## monoclinic PdCsBr3 [#12]
DFT (PBEsol) results
formation energy: -1.06 eV/atom